DFT results

crystal & functional & remark & κ$_{AF}$ at 600 K [W/m-K] \\
\hline
glassy (La$_{2}$O$_{3}$)$_{0.802}$(Ta$_{2}$O$_{5}$)$_{0.085}$(HfO$_{2}$)$_{0.113}$ & r²SCAN+rVV10 & a learned potential made the glass; this method failed its lab check; its conductivities tend to be low & 0.774 \\